Calculated properties

formula  symmetry  method  remark  static dielectric constant ε_0
BeCd₂S₂Se  Imm2  PBEsol  doubtful  10